Q: What does DFT (PBEsol) give for RbBeAs (P63/mmc)?
A: The elastic Debye temperature is 317.6 K.